Interstitial Si in chalcopyrite ZnSiP2 (I-42d) was studied in HSE06, where its (2+/0) level relative to the valence band maximum equals 1.12 eV, its (2+/0) level's depth below the conduction band minimum equals 0.87 eV, its (0/-) level relative to the valence band maximum equals 1.87 eV and its (0/-) level's depth below the conduction band minimum equals 0.12 eV.

A Sb substitutional on Te (SbTe) in Rb2Te3 (Pnma) (site 4c at 0.38 0.25 0.17) was studied in r²SCAN+rVV10 with HSE06 band edges, where its (+/0) level relative to the valence band maximum equals 0.15 eV, its (+/0) level's depth below the conduction band minimum equals 1.24 eV, its (0/-) level relative to the valence band maximum equals 0.97 eV and its (0/-) level's depth below the conduction band minimum equals 0.42 eV.

An As vacancy (VAs) in tilasite (CaMg(AsO4)F) was studied in r²SCAN with HSE06 band edges, where its (2+/+) level relative to the valence band maximum equals 2.17 eV, its (2+/+) level's depth below the conduction band minimum equals 4.15 eV, its (+/0) level relative to the valence band maximum equals 3.00 eV and its (+/0) level's depth below the conduction band minimum equals 3.32 eV.

Within HSE06, a Si vacancy (VSi) in Bi2Si2O7 (C2/m) is found to have a (+/-) level relative to the valence band maximum of 0.69 eV, a (+/-) level's depth below the conduction band minimum of 2.79 eV, a (-/2-) level relative to the valence band maximum of 1.20 eV, a (-/2-) level's depth below the conduction band minimum of 2.28 eV, a (2-/4-) level relative to the valence band maximum of 1.64 eV and a (2-/4-) level's depth below the conduction band minimum of 1.85 eV.

Within r²SCAN with HSE06 band edges, interstitial Li in Li7TaO6 (R3) (remark: further charges may be stable) is found to have a (+/0) level relative to the valence band maximum of 4.68 eV and a (+/0) level's depth below the conduction band minimum of 1.42 eV.

A Mo substitutional on vanadium (Mo_{V}) in alpha-Mg2V2O7 (site 4e at 0.36 0.74 0.03) was studied in DD-RSH-CAM (remark: further charges may be stable), where its (+/0) level relative to the valence band maximum equals 4.69 eV and its (+/0) level's depth below the conduction band minimum equals 1.98 eV.

Within HSE06, a Si substitutional on Ga (SiGa) in Sr2GaSbO6 (I4/m) is found to have a (+/0) level relative to the valence band maximum of 3.22 eV and a (+/0) level's depth below the conduction band minimum of 0.01 eV.

A F substitutional on Se (FSe) in Cd3BeSe4 (P-43m) was studied in HSE06, where its (+/-) level relative to the valence band maximum equals 1.50 eV and its (+/-) level's depth below the conduction band minimum equals 0.62 eV.